Measured properties

- CsC8: Sommerfeld coefficient (measured) 5.7 mJ/(mol K²)
- Co: Sommerfeld coefficient (measured) 4.7 mJ/(mol K²)
- URu2Si2 (I4/mmm, ThCr2Si2 type): Sommerfeld coefficient (measured) 75 mJ/(mol K²)
- CePdAl (zero field, 4f contribution, fit below Néel temperature with gapped spin-wave term): Sommerfeld coefficient (measured) 250 mJ/(mol K²)